First-principles data

Q: What does r²SCAN give for Al in place of Si at the interface of PtSi(001) on Si(001) (0.84×10¹⁴ per cm²) (remark: an idealized interface; this method failed its lab check)?
A: The E_rel (Si site, PtSi interior, main interface site = 0) is -0.13 eV.

Q: What does r²SCAN give for N in place of Ge or Si at the interface of Si0.5Ge0.5 on Si(001) (1.69×10¹⁴ per cm²) (remark: another sort of site lies lower; the alloy is an ordered stand-in)?
A: The site energy w.r.t. the main interface site (substituting for Ge, 1st Si0.5Ge0.5 atomic layer) is 0.05 eV, the interstitial site energy at the interface, referenced to the main interface site is -0.21 eV, the E_rel (Ge site, Si0.5Ge0.5 interior, main interface site = 0) is 0.27 eV and the energy of an interstitial in bulk Si0.5Ge0.5 relative to the main interface site is -0.25 eV.

Task: estimate the HSE result for 4H-SiC(0001) covered by SiO2, with potassium in an interstitial site at the interface (1.74×10¹⁴ per cm²) (remark: energies inside the insulator are largely the cost of charging the slab; a lone dopant may differ; an idealized interface; this method failed its lab check).
Answer: ΔE of the interstitial in bulk 4H-SiC, referenced to the main interface site 11.66 eV and interstitial site energy at the interface, referenced to the main interface site 0.00 eV

Task: estimate the HSE result for substitutional Sn on the Si site at the TiSi(111)/Si(001) interface (1.12×10¹⁴ per cm²) (remark: an idealized interface; the same calculation in r2SCAN failed its lab check).
Answer: site energy w.r.t. the main interface site (substitutional, bulk-like Si) 0.54 eV, energy at the substitutional site in the third Si atomic layer relative to the main interface site 0.28 eV, E_rel (substitutional, Si atomic layer 2, main interface site = 0) 0.04 eV, relative energy when substituting for Si in the first Si atomic layer (main interface site = 0) 0.00 eV and E_rel (Si site, TiSi interior, main interface site = 0) 1.84 eV